Computed values

r2SCAN gives Ni4Rh3Cu in I4/mmm a nickel electric field gradient (Vzz) of 2.19 ×10²¹ V/m², a Ni quadrupolar asymmetry parameter ηQ of 0.70, a magnitude of CQ(Ni) of 8.57 MHz, a highest Ni NQR frequency of 4.62 MHz, a copper electric field gradient (Vzz) of 1.36 ×10²¹ V/m² and a Cu quadrupolar asymmetry parameter ηQ of 0.00. PBEsol gives Zn4MgSSe4 in I-4m2, no. 119 (uniaxially strained by +1% along [001]) a lowest zone-centre optic mode frequency (negative when imaginary) of 46.15 cm⁻¹.